{"compound": "Hf7ZrO16", "space_group": "I-4m2", "method": "a search for hops corrected in HSE06 (with a learned potential, which alone relaxed some or all structures)", "HSE06 diffusion barrier for interstitial copper along the most favourable path [eV]": 0.993}
{"compound": "NbO₈ScSi₂", "space_group": "I-4m2", "method": "r²SCAN", "energy above the convex hull [meV per atom]": 44, "cohesive energy Ec [eV/atom]": 6.69, "D_calc [g/cm³]": 4.29}